DFT results

Ni₂MgCe₂ (space group P4/mbm); r2SCAN meta-GGA; crystal binding energy relative to isolated atoms 4.04 eV atom⁻¹; electronic DOS g(E_F) 1.28 per eV per atom; Sommerfeld constant without mass enhancement 15.05 mJ/(mol K²); volumetric mass density 6.88 g/cm3
Ir₂NbTi₃ (space group Cmmm); r2SCAN meta-GGA; crystal binding energy relative to isolated atoms 6.53 eV atom⁻¹; electronic DOS g(E_F) 0.46 per eV per atom; Sommerfeld constant without mass enhancement 6.54 mJ/(mol K²); volumetric mass density 11.19 g/cm3; heat of formation with spin-orbit effects included -0.736 eV atom⁻¹
AlMn₃Ti₂ (space group P6₃/mmc); r2SCAN meta-GGA; crystal binding energy relative to isolated atoms 3.98 eV atom⁻¹; electronic DOS g(E_F) 0.78 per eV per atom; Sommerfeld constant without mass enhancement 10.98 mJ/(mol K²); volumetric mass density 5.44 g/cm3
Y₄La₁₅Ca (space group P4/mmm); r2SCAN meta-GGA; crystal binding energy relative to isolated atoms 3.89 eV atom⁻¹; electronic DOS g(E_F) 0.72 per eV per atom; Sommerfeld constant without mass enhancement 34.0 mJ/(mol K²); volumetric mass density 5.38 g/cm3
Pa4NpO10 (space group R-3m); r2SCAN meta-GGA; crystal binding energy relative to isolated atoms 7.73 eV atom⁻¹; electronic DOS g(E_F) 0.36 per eV per atom; Sommerfeld constant without mass enhancement 12.9 mJ/(mol K²); volumetric mass density 10.69 g/cm3
Ir₃RhCr₄ (space group Pmma); r2SCAN meta-GGA; crystal binding energy relative to isolated atoms 5.30 eV atom⁻¹; electronic DOS g(E_F) 0.76 per eV per atom; Sommerfeld constant without mass enhancement 14.32 mJ/(mol K²); volumetric mass density 13.54 g/cm3; heat of formation with spin-orbit effects included -0.208 eV atom⁻¹
Rh₆CoCr₅ (space group Immm); r2SCAN meta-GGA; crystal binding energy relative to isolated atoms 4.69 eV atom⁻¹; electronic DOS g(E_F) 0.87 per eV per atom; Sommerfeld constant without mass enhancement 24.6 mJ/(mol K²); volumetric mass density 9.71 g/cm3
GaIn₈ (space group I4/mmm); r2SCAN meta-GGA; crystal binding energy relative to isolated atoms 2.42 eV atom⁻¹; electronic DOS g(E_F) 0.38 per eV per atom; Sommerfeld constant without mass enhancement 8.01 mJ/(mol K²); volumetric mass density 7.20 g/cm3
GaIn₄ (space group P-1); r2SCAN meta-GGA; crystal binding energy relative to isolated atoms 2.45 eV atom⁻¹; electronic DOS g(E_F) 0.43 per eV per atom; Sommerfeld constant without mass enhancement 5.05 mJ/(mol K²); volumetric mass density 7.09 g/cm3
U₃InNa₃Se₈ (space group R-3m); r2SCAN+rVV10; crystal binding energy relative to isolated atoms 4.44 eV atom⁻¹; electronic DOS g(E_F) 0.26 per eV per atom; Sommerfeld constant without mass enhancement 9.2 mJ/(mol K²); volumetric mass density 6.22 g/cm3; heat of formation with spin-orbit effects included -1.384 eV atom⁻¹
NpCmPo₆ (space group Amm2); r2SCAN+rVV10; crystal binding energy relative to isolated atoms 3.75 eV atom⁻¹; electronic DOS g(E_F) 0.29 per eV per atom; Sommerfeld constant without mass enhancement 0.83 ×10⁻⁴ k_B/K per atom; volumetric mass density 10.62 g/cm3; net magnetisation 3.85 μB per formula unit; heat of formation with spin-orbit effects included -0.676 eV atom⁻¹
Ga₄In₂Ca (space group Cmcm); r2SCAN meta-GGA; crystal binding energy relative to isolated atoms 2.88 eV atom⁻¹; electronic DOS g(E_F) 0.28 per eV per atom; Sommerfeld constant without mass enhancement 4.55 mJ/(mol K²); volumetric mass density 5.83 g/cm3
Rh₂TiP₁₂ (space group C2/c); r2SCAN meta-GGA; crystal binding energy relative to isolated atoms 4.25 eV atom⁻¹; electronic DOS g(E_F) 0.15 per eV per atom; Sommerfeld constant without mass enhancement 5.2 mJ/(mol K²); volumetric mass density 4.39 g/cm3
In3Ga2 (space group C2/c); r2SCAN meta-GGA; crystal binding energy relative to isolated atoms 2.53 eV atom⁻¹; electronic DOS g(E_F) 0.39 per eV per atom; Sommerfeld constant without mass enhancement 4.55 mJ/(mol K²); volumetric mass density 6.76 g/cm3
Ag₄K₃F₁₂ (space group Im-3); r2SCAN meta-GGA; crystal binding energy relative to isolated atoms 3.19 eV atom⁻¹; electronic DOS g(E_F) 0.28 per eV per atom; Sommerfeld constant without mass enhancement 12.5 mJ/(mol K²); volumetric mass density 4.19 g/cm3
GaIn₆Ca (space group P4/mmm); r2SCAN meta-GGA; crystal binding energy relative to isolated atoms 2.58 eV atom⁻¹; electronic DOS g(E_F) 0.40 per eV per atom; Sommerfeld constant without mass enhancement 7.52 mJ/(mol K²); volumetric mass density 6.56 g/cm3